When a (01-12)-oriented Au4Ti3O8 surface in R-3m is calculated with DFT-r2SCAN, the surface IP is 5.39 eV.